Computed values

formula & symmetry & case & method & result \\
\hline
tetragonal MgSc4Zr & P4/mmm, no. 123 & - & PBEsol & DOS near E_F (about ±0.4 eV) 1.443 states/eV per atom \\
rhombohedral CsLi2ScBr6 & R-3, no. 148 & - & PBEsol & frequency of the lowest Γ-point optical mode (negative values denote imaginary frequencies) 32.99 cm-1; mean clamped-ion dielectric constant 3.071; isotropically averaged refractive index n(λ → ∞) 1.752; signed birefringence (n_ε − n_ω) -0.143 \\
monoclinic CaMgSi2O6 & C2/c, no. 15 & Ca-on-Mg antisite defect (Ca_Mg) & r²SCAN with HSE06 band edges & zero-phonon transition energy for electron capture by the q = +1 defect 5.28 eV; structural relaxation energy after a defect of charge +1 captures an electron 1.34 eV; mean phonon energy ħω for electron capture at q = +1 78 meV; Huang–Rhys factor S (lower bound, electron capture, q = +1) 17.3; classical NMP barrier (e⁻ capture, initial charge state +1) 2.89 eV; PL peak position for radiative electron capture by the +1 charge state 3.94 eV \\
tetragonal Rb3SeF7 & P4/mbm, no. 127 & - & r2SCAN & principal component of the electric field gradient at the selenium site -0.86 ×10²¹ V/m²; electric field gradient asymmetry η at the selenium nucleus 0.60 \\